Simulation summary

With r2SCAN+rVV10, we obtain for the (112) surface of CuAu-ordered InAlAs2 in P-4m2 (ending in As over InAl, from the bulk band edges) a surface electron affinity χ of 4.03 eV. With HSE06, we obtain for the (110) surface of LaYV2O8 in I-4m2 (ending in 2 O over LaV, from the bulk band edges) a surface electron affinity χ of 3.69 eV. Calculations on the (11-20) surface of Cd2ZnSSe2 in P3m1 (10.3 Å film) with HSE06 yield a surface electron affinity χ of 3.94 eV. With HSE06, we obtain for CaBiCuSe3 (100) in P21/m (outermost layer Cu, subsurface Se, from the bulk band edges) a surface electron affinity χ of 3.36 eV. With r2SCAN, we obtain for MgNb2S4 (100) in Pnnm (outermost layer 2 S, subsurface MgNb2, from the bulk band edges) a surface electron affinity χ of 4.17 eV. Calculations on CsI4 (100) in P21/c (outermost layer half a plane of I, subsurface half a plane of I and I, from the bulk band edges) with r2SCAN+rVV10 yield a surface electron affinity χ of 4.22 eV. With r2SCAN, we obtain for LaY7O12 (101) in I212121 (outermost layer O, subsurface YO, Y2O2, YO, O and Y, from the bulk band edges) a surface electron affinity χ of 0.81 eV. With PBEsol, we obtain for Ba2MgP2 (100) in Cmc21 (thickness t = 6.6 Å) a surface electron affinity χ of 3.04 eV. With r2SCAN, we obtain for the (10-1) surface of RbCrO3Cl in P21/c (ending in Cl over half a plane of O, Cr (out of CrO), Rb (out of RbO), O (out of RbO), O (out of CrO), Cl, half a plane of O and CrO, from the bulk band edges) a surface electron affinity χ of 4.96 eV. Calculations on ordered CuIn0.5Al0.5Se1.5S0.5 (01-1) in P1 (outermost layer Cu, subsurface S, from the bulk band edges) with HSE06 yield a surface electron affinity χ of 4.37 eV. With HSE06, we obtain for C3H4KN3OS3 (011) in P-1 (outermost layer H (out of HN), subsurface S (out of HS), H (out of HS), N (out of HN) and C, from the bulk band edges) a surface electron affinity χ of 3.05 eV. Calculations on ordered Mg0.75Cd0.25Se (210) in P-43m (outermost layer half a plane of Mg, subsurface 2 Se, from the bulk band edges) with r2SCAN+rVV10 yield a surface electron affinity χ of 3.86 eV. With r2SCAN+rVV10, we obtain for HfGe2F8 (201) in C2/m (outermost layer Ge, subsurface 2 F and F, from the bulk band edges) a surface electron affinity χ of 2.17 eV. Calculations on the (010) surface of Sr4Te3S in P2/c (ending in Sr2TeS over 2 Sr, from the bulk band edges) with r2SCAN+rVV10 yield a surface electron affinity χ of 2.34 eV. Calculations on Cu2CdSiTe2Se2 (111) in Fmm2 (outermost layer half a plane of Cd, subsurface Se, from the bulk band edges) with HSE06 yield a surface electron affinity χ of 4.33 eV. With r2SCAN, we obtain for Zn4B6O12Se (100) in I-43m (outermost layer half a plane of B, subsurface 2 Zn, from the bulk band edges) a surface electron affinity χ of 2.64 eV.